{"compound": "NiCoFe", "space_group": "P3m1", "system": "in the unit cell of RuCoNi", "method": "DFT (LDA)", "density of states within about 0.2 eV of the Fermi level [states/eV per atom]": 1.297, "spin polarisation near the Fermi level [%]": -58.13, "largest spin moment on one atom [μB]": 2.478}
{"compound": "NiCu", "space_group": "R-3m", "method": "DFT (LDA)", "density of states within about 0.2 eV of the Fermi level [states/eV per atom]": 1.104, "mean Fermi velocity [10⁵ m/s]": 2.714, "spin polarisation near the Fermi level [%]": -63.33, "largest spin moment on one atom [μB]": 0.429}
{"compound": "Al₄Ru₅Ta", "space_group": "P4/mmm", "method": "PET-OMat-S (machine-learned potential)", "remark": "without LO-TO splitting", "highest zone-center phonon [cm⁻¹]": 344}
{"compound": "Au₃Pd₃Zr₂", "space_group": "R32", "method": "DFT-r2SCAN", "bulk modulus [GPa]": 170}
{"compound": "tetragonal AlGaAs₂(100) [zincblende (110)] with a tetragonal InGaAs₂(112) [zincblende (110)] overlayer, coincidence cell 3", "method": "r2SCAN+rVV10 with HSE06 band edges", "remark": "not checked against measurements", "valence offset (film less substrate) [eV]": 0.41, "conduction offset (film less substrate) [eV]": -0.78}
{"compound": "Ga₄BaO₇", "space_group": "Pmn2₁", "system": "interstitial Ga, in the growth limit that most favours this defect", "method": "r2SCAN with HSE06 band edges", "remark": "further charges may be stable", "formation energy with Fermi level at valence band top (charge +3) [eV]": -6.73, "formation energy with Fermi level at valence band top (charge +2) [eV]": -4.45, "formation energy with Fermi level at valence band top (charge +1) [eV]": -1.60, "formation energy with Fermi level at valence band top (charge 0) [eV]": 2.94}
{"compound": "TiHf₃Si₄", "space_group": "Pm", "method": "DFT-r2SCAN", "mean interband ε2 from 800 to 2500 nm": 41}
{"compound": "AlGaPt₂La", "space_group": "P4/nmm", "method": "DFT-r2SCAN", "field gradient Vzz (La) [×10²¹ V/m²]": 4.80, "field gradient's asymmetry (La)": 0.00, "quadrupole coupling size (La) [MHz]": 23.9, "highest NQR line (La) [MHz]": 5.12, "field gradient Vzz (Ga) [×10²¹ V/m²]": -3.24, "field gradient's asymmetry (Ga)": 0.00}
{"compound": "Zn₄Cu₂Y₃", "space_group": "C2/m", "method": "DFT-r2SCAN", "mean Bader charge (Y) [e]": 1.66, "mean Bader charge (Cu) [e]": -0.95, "mean Bader charge (Zn) [e]": -0.77}
{"compound": "ZnCdGeO₄", "space_group": "Pmc2₁", "method": "DFT-PBEsol", "formation energy [eV per atom]": -1.35}
{"compound": "Cu2ZnSiS2Se2", "space_group": "C2", "system": "I substituting for S, 1 in 8", "method": "DFT-PBEsol", "remark": "doubtful", "net spin moment of the cell [μB]": 0.333, "largest spin moment on one atom [μB]": 0.068}
{"compound": "perovskite HfCaS₃", "system": "interstitial Hf", "method": "r2SCAN with HSE06 band edges", "remark": "further charges may be stable", "zero phonon line (hole capture at charge +3) [eV]": 1.57, "relaxation energy (hole capture at charge +3) [eV]": 0.50, "mean phonon energy (hole capture at charge +3) [meV]": 30, "lower bound on the Huang Rhys factor (hole capture at charge +3)": 16.8, "classical barrier to nonradiative capture (hole capture at charge +3) [eV]": 0.57, "emission peak if radiative (hole capture at charge +3) [eV]": 1.07}
{"compound": "Ta₂CrO₆", "space_group": "C2/m", "method": "r2SCAN+U", "electron density of states mass [m_e]": 8.2, "effective density of conduction states at 300 K [per cm³]": 5.9e+20, "distance to the next conduction band of its spin [eV]": 0.32, "hole mass [m_e]": 25, "hole density of states mass [m_e]": 18, "effective density of valence states at 300 K [per cm³]": 2e+21}
{"compound": "ThBr₃Cl", "space_group": "C2/m", "method": "r2SCAN+rVV10", "mean Bader basin volume (Th) [Å³]": 20.8, "mean Bader basin volume (Br) [Å³]": 35.1, "mean Bader basin volume (Cl) [Å³]": 32.2}
{"compound": "Al₂NiO₄", "space_group": "Cm", "method": "r2SCAN+U", "electron density of states mass [m_e]": 8.4, "effective density of conduction states at 300 K [per cm³]": 6.2e+20, "distance to the next conduction band of its spin [eV]": 0.07, "hole density of states mass [m_e]": 15, "effective density of valence states at 300 K [per cm³]": 1.5e+21, "distance to the next valence band of its spin [eV]": 0.20}
{"compound": "P63/mmc WSe2(0001) on P63mc ZnO(0001)A", "method": "r2SCAN+rVV10 with HSE06 band edges", "valence offset (film less substrate) [eV]": 0.458, "conduction offset (film less substrate) [eV]": -0.648}